Computed values

## potassium titanium sulfide KTiS2 (No. 166)
r2SCAN results
bulk modulus B: 59 GPa

## TlSc4S3 (P63/mmc)
r2SCAN results
crystallographic density Dx: 5.14 g/cm^3
formation energy ΔEcp relative to the most competing phases: 3 meV/atom
E_coh: 5.08 eV atom⁻¹
total DOS at the Fermi energy: 0.52 per eV per atom

## Mg2Zn3SeS4 (No. 119)
r2SCAN results
refractive index n⊥ for polarisation normal to c: 2.205
refractive index for light polarized along the c axis: 2.173

## Ga(NO2)(NO3)4 (No. 5), (31-1)-oriented surface
r2SCAN+rVV10 results
remark: may be polar
surface formation energy: 0.34 J/m2

## Ce4UO8S2 (R-3m)
HSE06 results
calculated Eg (one spin channel): 2.50 eV

## MgAu4Zn3 intermetallic (No. 123)
r2SCAN results
modulus of rigidity: 24.7 GPa
E-modulus: 69.4 GPa
transverse contraction ratio: 0.40
crystallographic density Dx: 13.1 g/cm^3
incompressibility K: 121 GPa
universal anisotropy index A^U: 7.8

## copper manganese hafnium sulfide Cu2MnHfS4 (No. 121)
r2SCAN results
root-mean-square displacement of copper along the c axis at 298 K: 0.173 Å
u_rms of Cu perpendicular to c at 298 K: 0.139 Å
root-mean-square displacement of manganese along the c axis at 298 K: 0.125 Å
u_rms of Mn perpendicular to c at 298 K: 0.127 Å
root-mean-square displacement of hafnium along the c axis at 298 K: 0.104 Å
u_rms of Hf perpendicular to c at 298 K: 0.101 Å

## Ca2SnGeSe4 (No. 10)
HSE06 results
calculated VBM–CBM gap: 1.50 eV

## Ti5GaSi2 (I4/mcm)
r2SCAN results
Ti 3d orbital occupancy per atom: 2.9
Ti 3d-band center vs. EF (occupied states): -1.35 eV
Ga 4s orbital occupancy per atom: 1.2
Ga 4s-band center vs. EF (occupied states): -6.66 eV
Ga 4p orbital occupancy per atom: 2.7
Ga 4p-band center vs. EF (occupied states): -2.09 eV

## calcium hafnium oxide Ca2Hf3O8 (No. 12)
HSE06 results
calculated Eg^dir: 5.96 eV
calculated band gap with SOC: 5.82 eV

## AlB2-type NbB2
r2SCAN+rVV10 results
crystallographic density Dx: 6.89 g/cm^3
formation energy ΔEcp relative to the most competing phases: -3 meV/atom
E_coh: 7.23 eV atom⁻¹
total DOS at the Fermi energy: 0.33 per eV per atom
measured: density 6.97 g/cm³ (hexagonal), cohesive energy 7.05 eV per atom (hexagonal, atomization energy from thermochemical data at 298 K)

## GaSiTe3 (P-31m)
r2SCAN + spin-orbit coupling results
remark: The undoped crystal's own electrons and holes change the coefficient by 10 μV/K or more up to 10¹⁸ per cm³ at 300 K, up to 10¹⁹ at 600 K and up to 10²⁰ at 900 K, and the second set's often at heavier doping and lower temperature too. Those values, of which some even have their sign reversed, hang on the gap, and on giving electrons and holes the same relaxation time. r2SCAN usually makes a gap too narrow. HSE06 gives these bands a gap of 0.42 eV
300 K thermoelectric power (TEP) without doping: 9 μV K⁻¹
600 K thermoelectric power (TEP) without doping: -53 μV K⁻¹
900 K thermoelectric power (TEP) without doping: -84 μV K⁻¹

## lanthanum molybdenum oxide La2MoO6 (No. 121), lanthanum 3d core state, reference: fcc lanthanum, in space group 225
r2SCAN results
initial-state BE shift: -3.72 eV

## VAgGa2 intermetallic (No. 123)
r2SCAN+D3(BJ)-ATM results
ΔEf: -0.09 eV atom⁻¹

## Ti2Sn3O10 (Cmm2), holes
r2SCAN + spin-orbit coupling results
Seebeck coefficient S at T = 900 K and doping concentration 1e+18 cm⁻³: 698 μV K⁻¹
Seebeck coefficient S at T = 900 K and doping concentration 1e+19 cm⁻³: 500 μV K⁻¹
Seebeck coefficient S at T = 900 K and doping concentration 1e+20 cm⁻³: 304 μV K⁻¹
Seebeck coefficient S at T = 900 K and doping concentration 1e+21 cm⁻³: 130 μV K⁻¹

## barium nickel indium oxide BaNi2In8O15 (No. 36)
r2SCAN+U results
Ba 5p orbital occupancy per atom: 5.9
occupied Ba 5p band center relative to the valence band maximum: -11.08 eV
Ni 3d orbital occupancy per atom: 8.2
occupied Ni 3d band center relative to the valence band maximum: -2.42 eV
In 5s orbital occupancy per atom: 0.6
occupied In 5s band center relative to the valence band maximum: -4.82 eV

## stannite-type Ag2ZnSnS4
Boltzmann equation in the hybrid HSE06 results
relative coherence contribution to the lattice thermal conductivity at 300 K (BTE, HSE06): 5.99 %
lattice thermal conductivity anisotropy ratio κ_max/κ_min at 300 K (BTE, HSE06): 1.34
HSE06 Boltzmann-transport lattice thermal conductivity κl along the poorest-conducting direction at 300 K: 1.67 W/m-K
average phonon linewidth-to-frequency ratio at 300 K from the Boltzmann transport equation with HSE06: 3.28 %
directionally averaged HSE06 κL at 300 K: 2.04 W/m-K

## copper nickel tungsten sulfide Cu2NiWS5 (No. 1)
r2SCAN+rVV10 results
crystallographic density Dx: 5.50 g/cm^3
formation energy ΔEcp relative to the most competing phases: 105 meV/atom
E_coh: 4.55 eV atom⁻¹
total DOS at the Fermi energy: 0.52 per eV per atom

## RaZnAsF (P4/nmm), at 300 K
r2SCAN results
lattice thermal conductivity: 3.4 W/m-K
isotopically pure lattice thermal conductivity: 3.4 W/m-K
κ_lat (grain size 100 nm): 2.4 W/m-K
lattice thermal diffusivity: 1.9 mm²/s
isochoric heat capacity Cv: 1.74 MJ/(m³ K)
specific-heat-weighted anharmonic phonon linewidth in percent of frequency: 2.3

## sodium niobium oxide NaNbO3 (No. 33)
r2SCANh results
magnetic moment: 0.00 μB per atom

## 2H-WSe2 (P63/mmc), P on W's site
r2SCAN+rVV10 with HSE06 band edges results
remark: further charges may be stable
transition level ε(0/−) measured from the VBM: 0.51 eV
transition level ε(0/−) measured down from the CBM: 0.99 eV

## Sb2AsS2 (C2/m), gap: HSE06, wavelength: 589, thickness: 500
r2SCAN+rVV10 with independent particles and HSE06's gap, where absorption reaches 1 per μm results
remark: by direct transitions alone, 0.26 eV above the indirect gap
E(α = 1 μm⁻¹): 0.90 eV

## ZnFe(CO3)2 (No. 2), 300 K
r2SCAN+U results
lattice thermal conductivity: 5.5 W/m-K
isotopically pure lattice thermal conductivity: 5.5 W/m-K
κ_lat (grain size 100 nm): 4.3 W/m-K
lattice thermal diffusivity: 2.0 mm²/s
isochoric heat capacity Cv: 2.71 MJ/(m³ K)
specific-heat-weighted anharmonic phonon linewidth in percent of frequency: 2.0

## vanadium sulfide VS (No. 63)
r2SCAN + spin-orbit coupling results
orbital magnetic moment of vanadium with spins along the b axis: -0.019 μ_B
V orbital moment for magnetization along the a axis: -0.019 μ_B

## MoNiPt intermetallic (No. 44)
r2SCAN results
zz component of the Ni electric-field-gradient tensor in its principal axis system: -2.59 ×10²¹ V/m²
EFG asymmetry parameter η at the Ni site: 0.72

## YGa intermetallic (No. 63)
r2SCAN results
lightness (L*): 72
color coordinate a*: 0.00
yellowness (b*): 6
chroma in the CIE L*a*b* colour space: 6

## hexagonal MoP(10-11)/monoclinic As2S3(010) interface
r2SCAN+rVV10 results
remark: this method failed a lab check: work of separation
work of separation W_sep: 1.57 J/m2

## NbMo2Al intermetallic (No. 225)
r2SCAN, from the optical spectrum results
intraband plasma energy ħω_p: 5.40 eV

## C7H9FO2 (No. 15)
r2SCAN+rVV10 results
first-neighbor distance r(C–H): 1.08 Å
first-neighbor distance r(C–O): 1.22 Å
first-neighbor distance r(C–F): 1.40 Å

## lanthanum scandium titanium oxide La2ScTiO6 (No. 14)
r2SCAN+U results
conduction-band effective mass: 1.40 m_0

## Cu3Au-type MnNi3, (001) biaxial strain, ε = -0.8%
optB88-vdW results
density of states N(E) averaged over approximately EF ± 0.2 eV: 1.099 states/eV per atom
average band velocity magnitude at EF: 2.431 10⁵ m/s
spin polarization near the Fermi level: 5.84 %
maximum local spin moment: 3.147 μ_B
energy relative to the unstrained structure: 1.077 meV/atom
half-trace of the in-plane stress tensor (compression negative): -1.970 GPa
measured: unstrained MnNi3 (Pm-3m): ordered moment 3.18 μB (powder, for Mn, ordered, W = 0.905, neutron diffraction)

## francium americium telluride FrAmTe2 (No. 166)
r2SCAN+rVV10 results
unscreened Drude ħω_p: 1.60 eV
smallest principal value of unscreened ħω_p: 0.60 eV
lowest plasmon energy: 8.99 eV
αs (opaque sample): 79 %
daylight transmittance of a 10 nm film: 72 %
spectral width of the hyperbolic regime: 0.17 eV